First-principles data

| Crystal | Space group | System | Method | Result | experiment |
|---|---|---|---|---|---|
| tantalum oxide (Ta3O4) | P-1 | - | PET-MAD, harmonic (on a structure that the potential relaxed and DFT didn't) | ratio of the lowest phonon gap's upper edge to its lower (1 if there is no gap) by a learned potential 1.28; zero-point energy by a learned potential 57.2 meV per atom; vibrational entropy at 298 K by a learned potential 155.4 J/(mol K); harmonic heat capacity at 298 K by a learned potential 142.1 J/(mol K) | - |
| Sc2CSb | P63/mmc | - | PBEsol, quasi-harmonic to first order, at constant pressure, with the electrons' part, if any | heat capacity at constant pressure at 300 K by PBEsol 88.4 J/(mol K) | - |
| radium silver oxide (Ra2AgO3) | C2/m | - | r²SCAN, harmonic, at constant volume | harmonic heat capacity at 298 K by r2SCAN 135.6 J/(mol K) | - |
| Hf2PtAl3 intermetallic | P6_3/mmc | - | PET-OMat, by thermodynamic integration | melting point by a universal potential 1577 K; heat of fusion by a universal potential 157.2 kJ/mol; change of volume on melting by a universal potential 8.5 % | - |
| rocksalt SrS | - | at 2 GPa | DFT-PBEsol | mean linear thermal expansion coefficient at 300 K 11.20 10⁻⁶/K; mean Grüneisen parameter at 300 K 1.372; heat capacity at constant pressure at 300 K 47.64 J/(mol K); entropy at 298.15 K 65.60 J/(mol K) | SrS (Fm-3m) at ambient pressure: heat capacity 48.7 J/(mol K) (298 K), standard entropy 16.3 cal/(mol K) (298.15 K, low-temperature calorimetry); SrS (rock salt, Fm-3m) at ambient pressure: linear thermal expansion coefficient 14 10⁻⁶/K (298 K) |
| lithium vanadium oxide (Li3VO4) | Cmcm | - | PET-MAD, harmonic (on a structure that the potential relaxed and DFT didn't) | ratio of the lowest phonon gap's upper edge to its lower (1 if there is no gap) by a learned potential 1.37; zero-point energy by a learned potential 77.9 meV per atom; vibrational entropy at 298 K by a learned potential 127.2 J/(mol K); harmonic heat capacity at 298 K by a learned potential 141.6 J/(mol K) | - |
| Be | P6_3/mmc | at 4.5 GPa | DFT-PBEsol | entropy at 298.15 K 8.178 J/(mol K) | Be (Mg type, P63/mmc) at ambient pressure: standard entropy 9.54 J/(mol K) (298 K) |
| barium lead molybdenum oxide (BaPbMo2O8) | I-4 | - | DFT-PBEsol | mean electronic relative permittivity 4.497; mean linear thermal expansion coefficient at 300 K 16.19 10⁻⁶/K; mean Grüneisen parameter at 300 K 1.586; heat capacity at constant pressure at 300 K 240.0 J/(mol K); entropy at 298.15 K 313.6 J/(mol K); long-wavelength refractive index (mean over directions) 2.121 | - |